DFT results

r2SCAN+rVV10 run on Tc2LaKO6 [No. 123] finished: mass density = 6.33 g/cm³, ΔE vs. competing phases = -90 meV per atom, cohesive energy = 5.93 eV per atom
r2SCAN run on Nb3LaO6 [No. 148] finished: mass density = 5.54 g/cm³, cohesive energy = 6.82 eV per atom, density of states at the Fermi level = 0.24 per eV per atom
r2SCAN+U run on V2NiCaO5 [No. 20] finished: mass density = 4.98 g/cm³
r2SCAN+rVV10 run on ReCuO4 [No. 82] finished: mass density = 5.75 g/cm³, cohesive energy = 5.30 eV per atom; vs measured: ReCuO4 (phase not stated): density 5.7 g/cm³
r2SCAN+rVV10 run on BHS [No. 160] finished: mass density = 1.90 g/cm³, ΔE vs. competing phases = 34 meV per atom, cohesive energy = 4.29 eV per atom
r2SCAN run on Ta3Ge2 [No. 127] finished: mass density = 13.87 g/cm³, cohesive energy = 6.65 eV per atom, density of states at the Fermi level = 0.53 per eV per atom
vdW-DF-cx run on RuSn2Br6 [No. 148] finished: mass density = 5.21 g/cm³
r2SCAN run on AuPdLi2 [No. 225] finished: mass density = 9.70 g/cm³, ΔE vs. competing phases = 11 meV per atom, cohesive energy = 3.16 eV per atom, density of states at the Fermi level = 0.22 per eV per atom